According to r²SCAN+rVV10, tetragonal CdIn2Se4 (P-42m) has a volume of the conventional unit cell (Z = 1) of 200.4 Å³.

At the PET-OMat-S (machine-learned potential) level, orthorhombic MgZn2Al3 (Cmmm) shows a cell volume V of 203.5 Å³, a number of formula units Z of 2 and a volume per atom of 16.96 Å³.